First-principles data

MgVO2 (space group I41/amd) / r2SCAN / magnetic moment per formula unit: 0.00 μB
Y3CoO6 (space group R-3) / r2SCAN+rVV10 / total magnetic moment per formula unit: 0.00 μB
Li2PbNpO6 (space group R3) / r2SCAN / net magnetic moment: 0.00 μB per formula unit
zinc orthosilicate-II / HSE06 / total spin moment: 0.00 μB per formula unit